Calculated properties

r2SCAN predicts that GaCd$_{2}$LiO$_{4}$ (space group I-4) has a minimum gallium–oxygen bond distance d$_{min}$ of 1.86 angstrom, a minimum lithium–oxygen bond distance d$_{min}$ of 1.99 angstrom and a minimum cadmium–oxygen bond distance d$_{min}$ of 2.19 angstrom.
r²SCAN+U+rVV10 shifted to the HSE06 gap predicts that MoLiFr$_{2}$I$_{6}$ (space group Fm-3m) has a direct absorption coefficient at 589 nm of 0.00 per μm and an ideal solar cell efficiency for a 0.5 μm thick absorber with direct absorption only of 5.1 %.
r2SCAN gives Pt$_{6}$SrP$_{2}$ (space group Pa-3) a real part of the dielectric function at 633 nm of -1.4 and an imaginary dielectric function ε$_{2}$(633 nm) of 19.
r²SCAN+U+rVV10 gives MnMgNaBr$_{5}$ (space group C2/c) a mean Bader basin volume V$_{Bader}$ of Na of 11.5 Å^3, a mean Bader basin volume V$_{Bader}$ of Mg of 6.0 Å^3, a mean Bader basin volume V$_{Bader}$ of Mn of 14.7 Å^3 and a mean Bader basin volume V$_{Bader}$ of Br of 39.9 Å^3.